Calculated properties

When LaMgCrSnO6 [Pc] is calculated with r²SCAN+U, the NN Cr–O separation is 1.96 Å, the NN Sn–O separation is 2.03 Å, the NN Mg–O separation is 2.16 Å and the NN La–O separation is 2.33 Å.
We ran r²SCAN+rVV10 on Fr3K2H5 (francium potassium hydride) [C2/m] and found that its NN K–H separation is 2.84 Å and its NN Fr–H separation is 3.05 Å.
When magnesium orthovanadate (Mg3V2O8) [R-3m] is calculated with r2SCAN meta-GGA, the NN V–O separation is 1.70 Å and the NN Mg–O separation is 2.03 Å.
When Rb2YScTe4 [P2/m] is calculated with r²SCAN+rVV10, the NN Sc–Te separation is 2.98 Å, the NN Y–Te separation is 3.08 Å and the NN Rb–Te separation is 3.56 Å.
We ran r²SCAN+rVV10 on Tl2InAlSe4 [C2] and found that its NN Al–Se separation is 2.39 Å, its NN In–Se separation is 2.59 Å and its NN Tl–Se separation is 3.15 Å.
We ran r²SCAN+U+rVV10 on CoSnF6·6H2O [P-1] and found that its NN O–H separation is 0.97 Å, its NN H–F separation is 1.72 Å, its NN Sn–F separation is 1.97 Å and its NN Co–O separation is 2.07 Å.
We ran r²SCAN+rVV10 on NaLi2ScBr6 (sodium lithium scandium bromide) [C2] and found that its NN Sc–Br separation is 2.65 Å, its NN Li–Br separation is 2.72 Å and its NN Na–Br separation is 2.89 Å.
When C24H23NO5S [P1] is calculated with r²SCAN+rVV10, the NN H–O separation is 0.99 Å, the NN H–N separation is 1.02 Å, the NN C–H separation is 1.08 Å, the NN C–O separation is 1.21 Å, the smallest carbon–carbon separation d_min is 1.37 Å and the NN C–S separation is 1.70 Å.
We ran r²SCAN+rVV10 on C9H10ClNO5S [P-1] and found that its NN C–Cl separation is 1.73 Å.
We ran r2SCAN meta-GGA on BaAg2IrF8 (barium silver iridium fluoride) [P2/m] and found that its NN Ir–F separation is 1.93 Å, its NN Ag–F separation is 2.38 Å and its NN Ba–F separation is 2.61 Å.
When the Sr-Ag-Zn compound Sr2AgZn3 [Imm2] is calculated with r2SCAN meta-GGA, the smallest zinc–zinc separation d_min is 2.58 Å, the NN Ag–Zn separation is 2.67 Å and the NN Sr–Zn separation is 3.34 Å.
When the Sr-Zn-In compound SrZnIn [P-6m2] is calculated with r2SCAN meta-GGA, the NN Zn–In separation is 2.78 Å and the NN Sr–Zn separation is 3.45 Å.
We ran r2SCAN meta-GGA on the Ca-Ni-Cu compound CaNi4Cu [P-6m2] and found that its smallest nickel–nickel separation d_min is 2.41 Å, its NN Ni–Cu separation is 2.42 Å and its NN Ca–Ni separation is 2.83 Å.
We ran r²SCAN+rVV10 on CuNb4Te2Se6 [C2/m] and found that its NN Cu–Se separation is 2.53 Å, its NN Nb–Se separation is 2.58 Å and its NN Nb–Te separation is 2.77 Å.
When RbLiRuO4 (rubidium lithium ruthenium oxide) [P6_3] is calculated with r2SCAN meta-GGA, the NN Ru–O separation is 1.77 Å, the NN Li–O separation is 1.92 Å and the NN Rb–O separation is 2.95 Å.
When W2Mo3Si3 (tungsten molybdenum silicide) [Ibam] is calculated with r2SCAN meta-GGA, the smallest molybdenum–molybdenum separation d_min is 2.45 Å, the smallest silicon–silicon separation d_min is 2.45 Å, the NN Mo–Si separation is 2.52 Å and the NN W–Si separation is 2.54 Å.